## Zr6InSb2 (#189)
r²SCAN results
magnitude of the Sb quadrupole coupling constant: 70.6 MHz
position of the highest-frequency peak in the antimony NQR spectrum: 21.2 MHz

## RbKCeCl6 (P-31c)
r2SCAN+rVV10 results
magnitude of the K quadrupole coupling constant: 1.25 MHz
position of the highest-frequency peak in the potassium NQR spectrum: 0.626 MHz
electric field gradient (EFG) Vzz at cerium nuclei: 2.19 ×10²¹ V/m²
asymmetry parameter of the electric field gradient at Ce: 0.00
electric field gradient (EFG) Vzz at chlorine nuclei: 3.92 ×10²¹ V/m²
asymmetry parameter of the electric field gradient at Cl: 0.26

## La8CuZn2 (C2/m)
r²SCAN results
magnitude of the Zn quadrupole coupling constant: 8.39 MHz
position of the highest-frequency peak in the zinc NQR spectrum: 2.42 MHz

## Ta2NiZn3 (#194)
r²SCAN results
magnitude of the Zn quadrupole coupling constant: 9.75 MHz
position of the highest-frequency peak in the zinc NQR spectrum: 2.80 MHz

## SmTiGe (P4/nmm)
r²SCAN results
magnitude of the Ge quadrupole coupling constant: 9.73 MHz
position of the highest-frequency peak in the germanium NQR spectrum: 1.62 MHz

## CoSO4 (#82)
r2SCAN+U results
magnitude of the S quadrupole coupling constant: 0.603 MHz
position of the highest-frequency peak in the sulfur NQR spectrum: 0.301 MHz
electric field gradient (EFG) Vzz at oxygen nuclei: 14.0 ×10²¹ V/m²
asymmetry parameter of the electric field gradient at O: 0.20
magnitude of the O quadrupole coupling constant: 8.66 MHz
position of the highest-frequency peak in the oxygen NQR spectrum: 2.58 MHz

## Sc2Cu2Ga (Immm)
r²SCAN results
magnitude of the Cu quadrupole coupling constant: 24.7 MHz
position of the highest-frequency peak in the copper NQR spectrum: 12.4 MHz
electric field gradient (EFG) Vzz at gallium nuclei: 4.84 ×10²¹ V/m²
asymmetry parameter of the electric field gradient at Ga: 0.12
magnitude of the Ga quadrupole coupling constant: 20.0 MHz
position of the highest-frequency peak in the gallium NQR spectrum: 10.0 MHz

## C26H20N2O2S4 (#2)
r2SCAN+rVV10 results
magnitude of the N quadrupole coupling constant: 3.10 MHz
position of the highest-frequency peak in the nitrogen NQR spectrum: 2.37 MHz

## Cs2CeCu3F12 (#166)
r2SCAN+U results
magnitude of the Cu quadrupole coupling constant: 122 MHz
position of the highest-frequency peak in the copper NQR spectrum: 61.1 MHz

## La2NTeF (#119)
r²SCAN results
magnitude of the N quadrupole coupling constant: 0.121 MHz
position of the highest-frequency peak in the nitrogen NQR spectrum: 0.091 MHz
electric field gradient (EFG) Vzz at tellurium nuclei: -0.038 ×10²¹ V/m²
asymmetry parameter of the electric field gradient at Te: 0.00
electric field gradient (EFG) Vzz at fluorine nuclei: 1.37 ×10²¹ V/m²
asymmetry parameter of the electric field gradient at F: 0.00

## K2CrCl3F (#71)
r2SCAN+U results
magnitude of the Cr quadrupole coupling constant: 31.1 MHz
position of the highest-frequency peak in the chromium NQR spectrum: 15.5 MHz
electric field gradient (EFG) Vzz at fluorine nuclei: 11.5 ×10²¹ V/m²
asymmetry parameter of the electric field gradient at F: 0.03

## Yb2MgReO6 (P21/c)
r²SCAN results
magnitude of the Re quadrupole coupling constant: 271 MHz
position of the highest-frequency peak in the rhenium NQR spectrum: 79.5 MHz

## Ba2RuO3 (Immm)
r²SCAN results
magnitude of the Ru quadrupole coupling constant: 130 MHz
position of the highest-frequency peak in the ruthenium NQR spectrum: 38.4 MHz